When a triclinic Ge7Si25(001) slab [#1] (terminated by 4 Si over 4 Si, 4 Si and Ge2Si2) is calculated with DFT (r2SCAN), the work function φ is 5.2 eV.
When triclinic AgBi3O10P2 [#1] is calculated with DFT (r2SCAN), the E_above_hull is 5 meV/atom, the cohesive energy is 4.59 eV per atom, the ρ_calc is 7.03 g/cm^3 and the formation energy with SOC is -1.688 eV per atom.
When tetragonal ZnAu2Pd [#99] is calculated with DFT (r2SCAN), the ρ_calc is 14.86 g/cm^3, the average nearest-neighbor distance is 2.681 angstrom and the average distance from the Pd site to its 12 nearest neighbors is 2.794 angstrom.
We ran DFT (r2SCAN) on Al as a dilute alloying solute in half-Heusler ZnNiSb (remark: it replaces Zn) and found that its enthalpy of solution at saturation is 0.11 eV and its solute misfit volume is 0.2 Å³ per solute atom.